At the DFT (PBEsol) level, TaAs (tantalum arsenide) (I4_1md) (under 12 GPa pressure) shows a lowest optical phonon at the zone centre (negative if imaginary) of 134.4 cm⁻¹, a mean linear thermal expansion coefficient at 300 K of 4.625 10⁻⁶/K, a mean Grüneisen parameter at 300 K of 1.414, a heat capacity at constant pressure at 300 K of 45.96 J/(mol K) and an entropy at 298.15 K of 56.46 J/(mol K).
At the DFT (r2SCAN) level, Sr2Pd3In (R-3m) shows an energy above hull of 20 meV/atom, a cohesive energy of 3.73 eV/atom, a states at Fermi level of 0.43 per eV per atom, an unenhanced Sommerfeld coefficient of 6.12 mJ/(mol K²) and a density of 7.69 g/cm³.